First-principles data

CaZnBi2 (I4/mmm, tetragonal); r²SCAN+rVV10 (remark: with spin-orbit coupling); energy relative to competing phases: 57 meV/atom